Q: What does r2SCAN give for PdRh₉V₂ [P4/mmm] (remark: metallic, and in good metals electrons carry most of the heat)?
A: The bulk over shear modulus is 1.82, the longitudinal sound speed is 6.34 km/s, the transverse sound speed is 3.57 km/s, the mean sound speed is 3.97 km/s, the Debye temperature is 495 K and the minimum lattice thermal conductivity is 1.3 W/(m K).

Task: estimate the r2SCAN result for Pd₄PtV₅ [P4/mmm] (remark: metallic, and in good metals electrons carry most of the heat).
Answer: bulk over shear modulus 2.08, longitudinal sound speed 5.25 km/s, transverse sound speed 2.84 km/s, mean sound speed 3.17 km/s, Debye temperature 390 K and minimum lattice thermal conductivity 1.0 W/(m K)

Task: estimate the r2SCAN result for Zr2NiSiP [P63/mmc] (remark: metallic, and in good metals electrons carry most of the heat).
Answer: bulk over shear modulus 1.99, longitudinal sound speed 6.55 km/s, transverse sound speed 3.60 km/s, mean sound speed 4.01 km/s, Debye temperature 468 K and minimum lattice thermal conductivity 1.2 W/(m K)

Q: What does r2SCAN give for BeSe₂Zn [Pmn2₁]?
A: The bulk over shear modulus is 1.80, the longitudinal sound speed is 5.05 km/s, the transverse sound speed is 2.86 km/s, the mean sound speed is 3.18 km/s, the Debye temperature is 349 K and the minimum lattice thermal conductivity is 0.82 W/(m K).

Q: What does r2SCAN give for CaFeNiSi2 [I-4m2] (remark: metallic, and in good metals electrons carry most of the heat)?
A: The bulk over shear modulus is 1.58, the longitudinal sound speed is 6.28 km/s, the transverse sound speed is 3.68 km/s, the mean sound speed is 4.08 km/s, the Debye temperature is 488 K and the minimum lattice thermal conductivity is 1.2 W/(m K).

Q: What does r2SCAN give for Ca₂GeRh₂Si [P4mm] (remark: metallic, and in good metals electrons carry most of the heat)?
A: The bulk over shear modulus is 1.51, the longitudinal sound speed is 5.11 km/s, the transverse sound speed is 3.03 km/s, the mean sound speed is 3.36 km/s, the Debye temperature is 369 K and the minimum lattice thermal conductivity is 0.85 W/(m K).

Task: estimate the r2SCAN result for SrCaF4 [P4/mmm].
Answer: bulk over shear modulus 2.11, longitudinal sound speed 5.89 km/s, transverse sound speed 3.17 km/s, mean sound speed 3.54 km/s, Debye temperature 430 K and minimum lattice thermal conductivity 1.1 W/(m K)
In the lab, Ca0.5Sr0.5F2 (alloy, Fm-3m) shows a Debye temperature of 346 K (diffraction, X-ray Debye-Waller factor).

Task: estimate the r2SCAN result for SrCrSeO6 [C2].
Answer: bulk over shear modulus 2.32, longitudinal sound speed 6.28 km/s, transverse sound speed 3.29 km/s, mean sound speed 3.68 km/s, Debye temperature 470 K and minimum lattice thermal conductivity 1.3 W/(m K)

Task: estimate the r²SCAN+U result for SrMn2(P2O7)2 [P-1].
Answer: bulk over shear modulus 1.78, longitudinal sound speed 6.05 km/s, transverse sound speed 3.43 km/s, mean sound speed 3.81 km/s, Debye temperature 492 K and minimum lattice thermal conductivity 1.4 W/(m K)

Q: What does r2SCAN give for Ni₂Zn [C2/m] (remark: metallic, and in good metals electrons carry most of the heat)?
A: The bulk over shear modulus is 2.46, the longitudinal sound speed is 5.60 km/s, the transverse sound speed is 2.88 km/s, the mean sound speed is 3.22 km/s, the Debye temperature is 429 K and the minimum lattice thermal conductivity is 1.3 W/(m K).

Task: estimate the r²SCAN+rVV10 result for C₆H₈Ag₂N₄O₆S [P1̄].
Answer: bulk over shear modulus 2.94, longitudinal sound speed 3.88 km/s, transverse sound speed 1.88 km/s, mean sound speed 2.11 km/s, Debye temperature 290 K and minimum lattice thermal conductivity 0.90 W/(m K)

Q: What does r2SCAN give for La5Ni2Sn [I4/mcm] (remark: metallic, and in good metals electrons carry most of the heat)?
A: The bulk over shear modulus is 7.64, the longitudinal sound speed is 2.85 km/s, the transverse sound speed is 0.95 km/s, the mean sound speed is 1.08 km/s, the Debye temperature is 106 K and the minimum lattice thermal conductivity is 0.28 W/(m K).

Task: estimate the r2SCAN result for Al₂Ga₂Sr [I4/mmm] (remark: metallic, and in good metals electrons carry most of the heat).
Answer: bulk over shear modulus 1.54, longitudinal sound speed 5.07 km/s, transverse sound speed 2.99 km/s, mean sound speed 3.31 km/s, Debye temperature 358 K and minimum lattice thermal conductivity 0.81 W/(m K)

Q: What does r2SCAN give for Al₃Pt₂Sc₂Si [Cm] (remark: metallic, and in good metals electrons carry most of the heat)?
A: The bulk over shear modulus is 1.82, the longitudinal sound speed is 5.65 km/s, the transverse sound speed is 3.18 km/s, the mean sound speed is 3.54 km/s, the Debye temperature is 412 K and the minimum lattice thermal conductivity is 1.0 W/(m K).

Task: estimate the r2SCAN result for Am₂IO₂ [C2/m].
Answer: bulk over shear modulus 2.21, longitudinal sound speed 2.92 km/s, transverse sound speed 1.55 km/s, mean sound speed 1.74 km/s, Debye temperature 183 K and minimum lattice thermal conductivity 0.42 W/(m K)

Task: estimate the r2SCAN result for N₆Sc₅Ta [C2/m] (remark: metallic, and in good metals electrons carry most of the heat).
Answer: bulk over shear modulus 1.29, longitudinal sound speed 8.86 km/s, transverse sound speed 5.47 km/s, mean sound speed 6.03 km/s, Debye temperature 805 K and minimum lattice thermal conductivity 2.2 W/(m K)